Calculated properties

## stannite-type SnCdCu2Te4
r2SCAN+rVV10 results
unit-cell volume: 476.3 Å³
number of atoms in the cell: 16

## HfPbRb2Se4 (space group P1, no. 1)
PET-MAD-S 1.6 (machine-learned potential) results
volume of the conventional unit cell (24 atoms): 729.3 Å³

## IrCuBa2O6 (space group I4/m, no. 87)
r²SCAN results
volume of the unit cell: 266.4 Å³
number of formula units Z: 2

## IrFeSrO6 (space group P312, no. 149)
r2SCAN+U results
cell volume (9 atoms): 122.5 Å³

## CaSrTi2O6 (space group Amm2)
GGA-PBEsol results
unit-cell volume: 233.1 Å³
number of atoms in the cell: 20

## Ho5NiAg3 (space group P63/mcm)
GGA-PBE results
unit cell volume (18 atoms): 437.4 Å³

## WTa (space group Cmme, no. 67)
r²SCAN results
volume of the conventional unit cell (Z = 4): 135.2 Å³
volume per atom: 16.90 Å³

## TiS (space group P63/mmc)
r²SCAN results
volume of the unit cell (4 atoms): 59.28 Å³